Simulation summary

| Crystal | Symmetry | Case | Functional | Remark | Result |
|---|---|---|---|---|---|
| AlInS4Zn | I-4, #82 | - | DFT-r2SCAN | - | powder d 10.7 pm/V; largest d with pump and harmonic polarised alike 14.6 pm/V; Miller ratio 0.155 pm/V |
| Nb3Rh4Zn | Pmma, #51 | - | DFT-r2SCAN | - | field gradient Vzz (Zn) -1.75 ×10²¹ V/m²; field gradient's asymmetry (Zn) 0.15; quadrupole coupling size (Zn) 5.15 MHz; highest NQR line (Zn) 1.54 MHz |
| Au6InZr | C2/m, #12 | - | DFT-r2SCAN | metallic, and in good metals electrons carry most of the heat | bulk over shear modulus 4.83; longitudinal sound speed 3.35 km/s; transverse sound speed 1.35 km/s; mean sound speed 1.53 km/s; Debye temperature 173 K; minimum lattice thermal conductivity 0.48 W/(m K) |
| NbVO4 | C2/m | - | r2SCAN+U | - | elastic constant (C46) -2.7 GPa |
| FK2RbTe | P4/mmm, #123 | - | r2SCAN+rVV10 | - | electron mass (in the ab plane) 0.37 m_e; electron mass (along c) 0.23 m_e |
| CsBaPO4 | Pnma | - | DFT-r2SCAN | - | mean Bader charge (Cs) 0.86 e; mean Bader charge (Ba) 1.67 e; mean Bader charge (P) 3.83 e; mean Bader charge (O) -1.59 e |
| Au3VY2 | R-3m, #166 | - | PET-OMat-S (machine-learned potential) | - | bulk modulus 84 GPa |
| cubic Ta(110)/cubic ScAuSn(110) interface | - | - | r2SCAN+rVV10 with HSE06 band edges | this method failed a lab check: a barrier's change between two metals on one substrate | electron barrier 0.239 eV; hole barrier -0.0835 eV |
| Cd3LiO4Rb | Cm, #8 | - | DFT-PBEsol | - | lowest optical phonon at the zone centre (negative if imaginary) 61.41 cm⁻¹ |
| AlB2-type ytterbium diboride | - | - | DFT-r2SCAN | - | formation energy -0.49 eV per atom |
| AgBa5In4 | P4/mmm, #123 | - | DFT-r2SCAN | - | elastic constant (C11) 36.5 GPa; elastic constant (C12) 18.4 GPa; elastic constant (C13) 19.6 GPa; elastic constant (C33) 35.9 GPa; elastic constant (C44) 18.1 GPa; elastic constant (C66) 23.4 GPa |
| (11-20) MgTi5 surface | P-6m2, #187 | 8.8 Å film | HISS | doubtful: it includes the strain energy of another functional's geometry | surface energy 1.81 J/m² |
| Mg5Zn7Ge6O24 | P1 | - | DFT-PBEsol | - | formation energy -1.91 eV per atom |
| (111) BCNbTa surface | Cmcm, #63 | - | DFT-r2SCAN | on (111), with the saddle 0.63 eV below the gas | barrier to splitting gaseous H2O in r2SCAN 0.00 eV |
| Ba2ZnGa4Al3 | P-4m2 | - | DFT-r2SCAN | - | plasma energy 3.9 eV; root mean square Fermi speed 0.69 ×10⁶ m/s; states of both spins at Fermi level 0.27 per eV per atom; electron phonon coupling lambda 0.38; transport electron phonon coupling 0.38; phonon energy below which half of the transport coupling lies 14 meV |
| AuNiPt8Ru2 | Pmm2, #25 | 2 + 2 superlattice | DFT-r2SCAN | - | net magnetic moment 0.56 μB per atom |